DFT results

[HSEsol] Ga₄SiSe₄ (space group I4̄, tetragonal): cell volume (Z = 2) = 425.3 Å³
[r2SCAN+U] NaMn₄O₈ (space group P4₁, tetragonal): cell volume (Z = 4) = 561.6 Å³
[SevenNet-l3i5 (machine-learned potential)] tausonite (strontium titanate): cell volume (5 atoms) = 61.34 Å³
[HSE06] Y₃GeSe₂ (space group C2/m, monoclinic): cell volume (Z = 2) = 293.3 Å³, volume per atom = 24.44 Å³
[r2SCAN+rVV10] C26H36N4O8Zn (space group P-1): cell volume (Z = 1) = 642.8 Å³
[PBEsol] α-PdSn₂: cell volume (48 atoms) = 1027 Å³, volume per atom = 21.40 Å³
[mBEEF] CaCu (space group Pm3̄m, cubic): cell volume = 46.35 Å³, number of atoms in the cell = 2, volume per atom = 23.18 Å³
[rVV10] CN₂OS₂ (space group P2₁2₁2₁, orthorhombic): cell volume = 412.8 Å³, number of atoms in the cell = 24, volume per atom = 17.20 Å³
[PBEsol] epsilon-bismuth oxide (space group Pccn, orthorhombic): cell volume (Z = 4) = 350.7 Å³, volume per atom = 17.53 Å³
[SevenNet-l3i5 (machine-learned potential)] ordered La₂Rh₂In₀.₅Ga₀.₅ (space group C2/m, monoclinic): cell volume (20 atoms) = 461.2 Å³, volume per atom = 23.06 Å³
[PET-MAD-S 1.6 (machine-learned potential)] Sr5SnS6 (space group C2/m): cell volume (24 atoms) = 651.9 Å³
[rev-vdW-DF2] HfZr₂ (space group P6/mmm, hexagonal): cell volume = 67.23 Å³, number of formula units Z = 1